DFT results

According to r2SCAN, B6 Os1 Tm2 [Pbam] has a volume-specific absorption cross-section σ_abs/V of a small sphere in H₂O (400–700 nm) of 9.2 μm²/μm³ and a volume-specific absorption cross-section σ_abs/V of a small sphere in H₂O (700–1350 nm) of 3.2 μm²/μm³.

According to r2SCAN with HSE06 band edges, interstitial S in NaCuTiS3 [Pnma] (in the growth that favours it most) (remark: further charges may be stable) has a ΔEf(q = 0) with the Fermi energy at the VBM of 1.44 eV.